r2SCAN+rVV10 gives cubic SrTl(110) on a cubic TiNiSn(110) substrate, fit 2 (remark: this method failed a lab check: work of separation) a work of interfacial separation of 1.89 J m-2.